Computed values

We ran MACE-MPA-0 (machine-learned potential) on BaSrBi2O2Te3 (Cm) and found that its unit cell volume is 549.9 Å³ and its number of formula units Z is 2.
When NiCoIr2O6 (Pmn21) is calculated with r2SCAN+U, the volume of the unit cell is 812.8 Å³ and the number of formula units Z is 8.
We ran r2SCAN+D4 on PTeBr9 (Ima2) and found that its volume of the conventional unit cell (88 atoms) is 2996 Å³.
We ran SevenNet-0 (machine-learned potential) on MgCdZn2Se4 (Cm) and found that its cell volume (16 atoms) is 416.0 Å³ and its volume per atom is 26.00 Å³.
When BiCdO2Cl (P21/m) is calculated with DFT (LDA), the volume of the conventional unit cell (10 atoms) is 178.4 Å³ and the volume per atom is 17.84 Å³.
When InGa2AlO6 (R3) is calculated with MACE-MPA-0 (machine-learned potential), the conventional cell volume (hexagonal axes, 30 atoms) is 312.1 Å³ and the volume per atom is 10.40 Å³.
We ran DFT (r2SCAN) on ZrNb8 (I4/mmm) and found that its volume of the unit cell is 334.1 Å³, its number of formula units Z is 2 and its volume per atom is 18.56 Å³.
We ran DFT (PBEsol) on Pt2CoNi3Cu6 (Cm) and found that its unit-cell volume is 282.6 Å³ and its number of atoms in the cell is 24.
When triclinic CuWO4 (P-1) is calculated with r2SCAN+D3, the unit cell volume (12 atoms) is 131.5 Å³.
When Fe3Ga (Cmcm) is calculated with DFT (PBEsol), the cell volume V (Z = 4) is 184.9 Å³.
When Si4C3Ge (P3m1) is calculated with optB88-vdW, the cell volume V (8 atoms) is 109.1 Å³ and the volume per atom is 13.64 Å³.
We ran PET-OMAD-S (machine-learned potential) on Sn4Ge10SiC (P1) and found that its unit-cell volume (Z = 1) is 376.8 Å³ and its volume per atom is 23.55 Å³.